Calculated properties

Task: estimate the r²SCAN result for Cr4InGeN2 in P-6m2.
Answer: colour CIELAB (L*) 76, colour CIELAB (a*) 1, colour CIELAB (b*) 0.00 and colour CIELAB (C*) 1